{"formula": "niobium monophosphide", "sg": "I4_1md", "xc": "DFT (PBEsol)", "unit cell volume [Å³]": 124.3, "number of formula units Z": 4}
{"formula": "BaInSiH", "sg": "P3m1", "xc": "r2SCAN meta-GGA", "unit cell volume [Å³]": 93.57, "number of formula units Z": 1, "volume per atom [Å³]": 23.39}
{"formula": "Cs3Ge5H", "sg": "P6_3/mmc", "xc": "r²SCAN+rVV10", "unit-cell volume [Å³]": 661.3, "number of atoms in the cell": 18, "volume per atom [Å³]": 36.74}
{"formula": "Hf3MoC4", "sg": "R-3m", "xc": "r2SCAN meta-GGA", "unit cell volume (hexagonal axes, Z = 3) [Å³]": 284.9}
{"formula": "Cd2ZnS2Te", "sg": "Imm2", "xc": "r2SCAN meta-GGA", "unit cell volume [Å³]": 315.9, "number of atoms in the cell": 12}
{"formula": "Ca3Sn4Se7", "sg": "I4/mmm", "xc": "r²SCAN+rVV10", "unit cell volume [Å³]": 742.3, "number of formula units Z": 2}
{"formula": "Cu2CdGeTe4", "sg": "I-42m", "xc": "GAM", "volume of the unit cell [Å³]": 506.0, "number of formula units Z": 2}
{"formula": "LaMnRhO4", "sg": "P-1", "xc": "r²SCAN+U", "unit cell volume (70 atoms) [Å³]": 842.1}
{"formula": "Nb2VCo3", "sg": "P6_3/mmc", "xc": "r2SCAN meta-GGA", "unit cell volume [Å³]": 158.9, "number of atoms in the cell": 12, "volume per atom [Å³]": 13.24}
{"formula": "Ag2NiSn", "sg": "P4/nmm", "xc": "HSE12", "remark": "doubtful: it relaxed to a cell whose proportions differ from the given one's by over 8%", "cell volume V (Z = 2) [Å³]": 132.8}
{"formula": "Nb2CN", "sg": "P4/mmm", "xc": "DFT (PBEsol)", "cell volume V (Z = 1) [Å³]": 42.97}
{"formula": "GaB4As3PSb", "sg": "P1", "xc": "r2SCAN meta-GGA", "unit cell volume (Z = 1) [Å³]": 156.3}
{"formula": "AgNiAlF6", "sg": "P321", "xc": "PBE+U", "cell volume [Å³]": 338.6, "number of atoms in the cell": 27}
{"formula": "Sc4In2N", "sg": "I4/mmm", "xc": "MACE-MPA-0 (machine-learned potential)", "unit-cell volume [Å³]": 290.6, "number of atoms in the cell": 14, "volume per atom [Å³]": 20.75}
{"formula": "Ga2NP", "sg": "P3m1", "xc": "PET-MAD-S 1.6 (machine-learned potential)", "cell volume (4 atoms) [Å³]": 62.34, "volume per atom [Å³]": 15.59}
{"formula": "CaCdSn", "sg": "P-62m", "xc": "PBE+D3(BJ)", "volume of the unit cell (Z = 3) [Å³]": 235.3}
{"formula": "Rb4BiBr3", "sg": "I4_1/acd", "xc": "r²SCAN+rVV10", "conventional cell volume (Z = 16) [Å³]": 5261}
{"formula": "Ba3SrI8", "sg": "I4/mmm", "xc": "r2SCAN meta-GGA", "volume of the conventional unit cell [Å³]": 1125, "number of formula units Z": 2}
{"formula": "TiF4", "sg": "I4/mmm", "xc": "PBE+D3(BJ)", "conventional cell volume (10 atoms) [Å³]": 126.9}
{"formula": "Cu2InBSe4", "sg": "Fmm2", "xc": "DFT (PBEsol)", "remark": "doubtful: it relaxed to a cell whose proportions differ from the given one's by over 8%", "volume of the unit cell (32 atoms) [Å³]": 641.1, "volume per atom [Å³]": 20.03}
{"formula": "K2SnGeF6", "sg": "Pm", "xc": "r²SCAN+rVV10", "unit cell volume [Å³]": 182.2, "number of formula units Z": 1}
{"formula": "BaWN3", "sg": "P2_1/c", "xc": "HSE06+D3", "conventional cell volume [Å³]": 317.8, "number of formula units Z": 4}
{"formula": "ZnReN2", "sg": "P6_3/mmc", "xc": "DFT (PBEsol)", "unit cell volume (8 atoms) [Å³]": 84.09}
{"formula": "MgZn2Te3", "sg": "Cc", "xc": "DFT (PBEsol)", "conventional cell volume [Å³]": 711.8, "number of formula units Z": 4, "volume per atom [Å³]": 29.66}